First-principles data

[r2SCAN] tetragonal Ca₃Ga (space group P4₂/n, #86): energy of formation = -0.28 eV/atom
[r2SCAN+U] rhombohedral NiTi₃V₂(PO₄)₆ (space group R3, #146): shear modulus = 66.1 GPa, Young's modulus = 171 GPa, Poisson ratio = 0.29, density = 3.32 g/cm³, hydrostatic bulk modulus = 137 GPa, universal anisotropy index = 0.05
[HSE06] triclinic C₁₆H₈F₄I₂N₂O₂ (space group P1̄, #2): calculated least direct gap = 2.53 eV, calculated band gap with spin-orbit coupling = 2.53 eV, calculated least direct gap with spin-orbit coupling = 2.53 eV
[r2SCAN+rVV10] RbAgBrF (space group P-6m2): energy above hull = 32 meV/atom, cohesive energy = 3.24 eV/atom, density = 5.17 g/cm³
[r2SCAN+rVV10 with HSE06 band edges] rhombohedral HfS₂ (space group R3̄m, #166), Nb substituting for Hf (Nb_Hf), growth conditions most conducive to defect formation: formation energy with Fermi level in mid gap = 0.60 eV
[r2SCAN + spin-orbit coupling] tetragonal CsSrCl₃, p-type conduction: highest power factor over relaxation time (300 K) = 11 ×10¹⁰ W/(m K² s), highest power factor over relaxation time (600 K) = 18 ×10¹⁰ W/(m K² s), highest power factor over relaxation time (900 K) = 19 ×10¹⁰ W/(m K² s)
[r2SCAN + spin-orbit coupling] orthorhombic C₄H₃N₃O₄Zn (space group Pca2₁, #29): r2SCAN gap with the coupling = 2.59 eV
[PBEsol] rhombohedral Ti₂NiAl₃ (space group R3̄m, #166): energy of formation = -0.48 eV/atom